DFT results

Ga2MgSe2S2 in C2 was studied in MACE-MPA-0+D3(BJ) (machine-learned potential), where its unit-cell volume (Z = 2) equals 324.1 Å³ and its volume per atom equals 23.15 Å³.

LaSbS2Br2 in P21/c was studied in DFT-PBE, where its unit-cell volume (Z = 8) equals 1470 Å³.

Within DFT-PBEsol, AlTcTi2 in Pmma is found to have a unit-cell volume of 120.6 Å³, a number of formula units Z of 2 and a volume per atom of 15.07 Å³.

TiZrCaPbO6 in I-4 was studied in DFT-r2SCAN, where its unit-cell volume (20 atoms) equals 253.6 Å³.

RuCaSr2Se6 in I4/m was studied in r²SCAN+D3(BJ)-ATM, where its unit-cell volume equals 512.9 Å³ and its number of atoms in the cell equals 20.

SnGeS2Se2 in Cm was studied in rev-vdW-DF2, where its unit-cell volume (12 atoms) equals 275.9 Å³.

Within DFT (LDA), α-Rb2Te in Pnma is found to have a unit-cell volume (Z = 4) of 494.8 Å³.

Within DFT-r2SCAN, Bi7Pa3Y4 in C2/m is found to have a unit-cell volume of 898.2 Å³ and a number of formula units Z of 2.

Au2ZnSiTe4 in I-4 was studied in LC-ωPBE, where its unit-cell volume (Z = 2) equals 446.5 Å³.

Within DFT-r2SCAN, Th3Se2S in Immm is found to have a unit-cell volume of 303.8 Å³, a number of atoms in the cell of 12 and a volume per atom of 25.32 Å³.

Within DFT-PBEsol, ZnRhHf2 in P4/mmm is found to have a unit-cell volume (4 atoms) of 68.50 Å³.

NiPtFe in P3m1 was studied in PET-OMat-S (machine-learned potential), where its unit-cell volume equals 39.15 Å³, its number of formula units Z equals 1 and its volume per atom equals 13.05 Å³.

Within DFT-PBEsol, Rh2O3(II)-type alumina is found to have a unit-cell volume of 167.5 Å³ and a number of atoms in the cell of 20.

Hf2YB6 in P6/mmm was studied in DFT (LDA), where its unit-cell volume equals 91.48 Å³ and its number of atoms in the cell equals 9.

Al5P3As2 in R3m was studied in PET-OMat-S (machine-learned potential), where its unit-cell volume (hexagonal axes) equals 657.0 Å³ and its number of formula units Z equals 3.

Within DFT (LDA), SnSi3 in C2/m is found to have a unit-cell volume of 357.9 Å³ and a number of formula units Z of 4.